| Crystal | Space group | System | Theory | Remark | Result | experimental value |
|---|---|---|---|---|---|---|
| spinel MgSc2S4 | - | (111) slab, terminated by half a layer of Sc, with Mg beneath | DFT-r2SCAN | - | displacement of surface scandium atoms away from the middle of the slab -0.41 angstrom | - |
| Nb2Ru3Si2 | R3m | - | DFT-r2SCAN | - | electron density-of-states effective mass 0.66 mₑ; effective DOS Nc (T = 300 K) 1.3e+19 cm⁻³; gap to the next-higher conduction band 1.09 eV; effective hole mass 0.62 mₑ; valence-band density-of-states effective mass 1.5 mₑ; effective density of states at the valence band edge at room temperature 4.8e+19 cm⁻³ | - |
| NbS | P-6m2 | +1.5% biaxial strain in the (0001) plane | DFT-r2SCAN | - | lattice constant a 3.350 angstrom; c-axis lattice parameter 3.282 angstrom; D_calc 6.506 g cm⁻³; ⟨dNN⟩ 2.536 angstrom; shortest Nb–neighbor distance in the first coordination shell 2.536 angstrom; longest center-to-vertex distance in the Nb coordination polyhedron 2.536 angstrom | unstrained NbS (WC type, P-6m2): a = 3.32, c = 3.23 Å (S-poor, in equilibrium with Nb, X-ray powder diffraction) |
| Sr2AlOsO6 | Fm-3m | - | r2SCAN with spin–orbit coupling | - | magnetocrystalline anisotropy energy per unit volume 4.76 MJ/m³; magnetic anisotropy energy (MAE) 3.4 meV per magnetic atom | - |
| Ta2CP | P63/mmc | - | DFT-r2SCAN | - | formation energy -0.83 eV/atom | - |
| a-Al0.29Ti0.27Zr0.25Hf0.19O1.855 | - | - | r2SCAN+rVV10 | a learned potential made the glass; this method failed its lab check; its conductivities tend to be low | Allen-Feldman thermal conductivity at room temperature 1.01 W/(m K); α(300 K) 0.396 mm²/s | - |
| SrTiF6 | Fm-3m | mobile electrons | r2SCAN with spin–orbit coupling | The electrons are so heavy that they may hop rather than move in bands, which the calculation assumes | Seebeck coefficient at 900 K and a carrier concentration of 1e+18 cm⁻³ -883 μV/K; Seebeck coefficient at 900 K and a carrier concentration of 1e+19 cm⁻³ -684 μV/K; Seebeck coefficient at 900 K and a carrier concentration of 1e+20 cm⁻³ -486 μV/K; Seebeck coefficient at 900 K and a carrier concentration of 1e+21 cm⁻³ -285 μV/K | - |
| Au3Zn | Cmce | - | DFT-r2SCAN | - | resistivity–mean free path product along the worst axis 21.2 ×10⁻¹⁶ Ω m² | - |
| Lu3TaO7 | P-1 | - | DFT-HSE06 | - | computed lowest direct bandgap 5.11 eV | - |
| a-Ge23Sb23Te54 | - | - | r2SCAN+rVV10 | a learned potential made the glass; this method failed its lab check; its conductivities tend to be low | AF thermal conductivity at 100 K 0.157 W/(m K); AF thermal conductivity at 150 K 0.164 W/(m K); AF thermal conductivity at 200 K 0.166 W/(m K); AF thermal conductivity at 250 K 0.167 W/(m K); AF thermal conductivity at 400 K 0.169 W/(m K); AF thermal conductivity at 500 K 0.169 W/(m K) | - |
| LaBi3Mn4O12 | Pm | - | r2SCAN+U | - | Curie temperature (Tc) 209 K; mean-field transition temperature TMF 303 K; θCW 303 K; energy width of the spin-wave spectrum 78 meV; spin wave stiffness D 93 meV Å²; magnetic exchange stiffness (Aex) 2.4 pJ/m | - |
| ZrSSe/PtSe2 van der Waals heterostructure | - | - | r2SCAN+rVV10 with HSE06 band edges | - | ΔEc (ZrSSe relative to PtSe2) -0.781 eV | - |
| CsAg2MoCl8 | P-1 | - | r2SCAN+U+rVV10 | - | Vzz(Cs) -5.19 ×10²¹ V/m²; ηQ(Cs) 0.76; magnitude of e²qQ/h at the Cs site 0.430 MHz; highest NQR transition frequency for Cs 0.087 MHz; Vzz(Ag) -2.26 ×10²¹ V/m²; ηQ(Ag) 0.66 | - |
| cubic SrNbO3 | - | at 15 GPa | LAK | - | density of states within about 0.2 eV of the Fermi energy 0.223 states/eV per atom | - |
| InNb6S8 | P-3 | - | DFT-r2SCAN | - | width of the energy range where the principal components of Re ε differ in sign 0.55 eV; mean imaginary part of the interband dielectric function from 800 to 2500 nm 7.3 | - |
| Ca2Pd9Bi | P4/mmm | - | DFT-r2SCAN | - | ε″ (interband, 0.5 eV) 51; ε″ (interband, 0.75 eV) 36; ε″ (interband, 1 eV) 38; ε″ (interband, 1.25 eV) 31; ε″ (interband, 1.5 eV) 26; ε″ (interband, 2 eV) 21 | - |